Calculated properties

r2SCAN+U predicts that LiPuO₂(PO₄) (No. 2) has a cell volume per atom of 13 Å³ per atom.
a photodiode's simulation (drift-diffusion, with HSE06's gap and carriers and r2SCAN's spectrum) predicts that rock-salt YN (Fm-3m) (remark: for evenly absorbed light, since the calculation absorbs none) has a photodiode 3 dB bandwidth of 37.93 GHz and a photocurrent density at saturation of 41056.7 A/cm².
r2SCAN predicts that SrScH₅ (No. 15) has a cell volume per atom of 11 Å³ per atom.
HSE06 predicts that K₂CaBr₄ (No. 55) has a calculated direct gap Eg^dir of 5.54 eV.
HSE06 predicts that Mn₇Fe₁₆O₃₂ (No. 2) has a calculated Eg of 1.8 eV.
r2SCAN and HSE06 gives Mg2GaCr3S8 (R-3m) a frequency of the strongest IR mode of 306 1/cm, an IR intensity of the most intense mode of 1321 km/mol, a combined IR intensity of all vibrational modes of 5178 km/mol and a maximum polar-mode LO frequency ωLO of 417 1/cm.
r2SCAN predicts that Sc₂WN₄ (No. 11) has a density ρ of 5.45 g/cc and a cohesive energy of the solid of 6.38 eV atom⁻¹.
r2SCAN predicts that YU₃P₄ (No. 65) has a saturation magnetization of 0.50 T and a spin polarization at EF of 62 %.
r2SCAN + spin-orbit coupling predicts that C₈H₁₈N₁₂ (No. 2) has a hole-band spin splitting of 0.00 meV, a valence-band spin-splitting coefficient α of 0.00 eV Å, a conduction band spin-splitting energy of 0.00 meV and a CB spin-splitting coefficient α of 0.00 eV Å.
WC predicts that Mo2Cu3Ni3 (P-6m2) (+3.6% shear strain between [0001] and [11-20]) has a density of states N(E) averaged over approximately EF ± 0.2 eV of 1.310 states/eV per atom.
PBEsol predicts that ordered Sc₀.₄In₀.₄Ga₀.₂N (No. 12) has a softest optical mode frequency at q = 0 (negative if unstable) of 112.4 1/cm, an average electronic part of the relative permittivity of 9.618 and a mean long-wavelength refractive index of 3.101.
r2SCAN predicts that the (101̄2) face of BaCuH (No. 194) has an E_surf of 0.4 J m-2.
r2SCAN+rVV10 gives C8O4Se2 (Pnnm) an enthalpy of formation of 0.0 eV atom⁻¹.
r2SCAN predicts that K6Cu2O5 (C2/m) has an electron effective mass at 7° from [101] of 13 m₀ and an electron effective mass along the b axis of 44 m₀.
r2SCAN+rVV10 gives Y₆Te₃Se₂S (No. 12) a CIE 1976 lightness of 70, an a* coordinate in CIELAB color space of 4, a CIE b* of 26 and a C*ab of 27.
r2SCAN gives CaLa₂Cu₂ (No. 127) an absolute value of eQV_zz/h at the lanthanum nucleus of 20.4 MHz, a La NQR frequency ν_NQR (highest line) of 4.32 MHz, an electric field gradient Vzz at Cu of -4.16 ×10²¹ V/m², an electric field gradient asymmetry η at the copper nucleus of 0.86, an absolute value of eQV_zz/h at the copper nucleus of 22.1 MHz and a Cu NQR frequency ν_NQR (highest line) of 12.4 MHz.
vdW-DF-cx predicts that cubic TlMnCl₃ has a cell volume per atom of 24 Å³ per atom.
WC gives Li incorporated on the Mg sublattice (LiMg) (site 3 of 3) in ordered Mg₀.₇₅Zn₀.₂₅O (No. 12) (1 in 12) a total spin moment per cell of 0.988 μ_B and a maximum local spin moment of 0.171 μ_B.
r2SCAN predicts that La₃AlSn (No. 12) has a ρ × λ (worst axis) of 79.7 ×10⁻¹⁶ Ω m² and a spin polarization P of the electric current of 39 %.
r2SCAN+rVV10 predicts that Zr (0001)/Mg (0001) has a separation work of 2.24 J m-2, a minimum distance across the interface d_min of 2.96 angstrom and a work function difference (film minus the substrate) of 0.518 eV.
r2SCAN+rVV10 predicts that MnTi₂Se₆ (No. 12) has an enthalpy of formation of -1.1 eV atom⁻¹.
r2SCAN predicts that Sr₂Ni₁₂P₇ (No. 174) has a wavelength at the reflectance minimum of 400 nm and a R at the reflectance dip of 34 %.
r2SCAN predicts that SrPdGa3 (Cmcm) has a mean onsite force constant of the strontium atoms of 77 N/m, a mean onsite force constant of the palladium atoms of 104 N/m and a mean onsite force constant of the gallium atoms of 90 N/m.
r2SCAN+rVV10 gives BaZnMnSe₃ (No. 63) a shear modulus G of 24.0 GPa, a Young's modulus of elasticity of 61.6 GPa, a Poisson's ratio σ of 0.28, a density ρ of 5.57 g/cc, an incompressibility K of 46.8 GPa and a universal elastic anisotropy index of 0.67.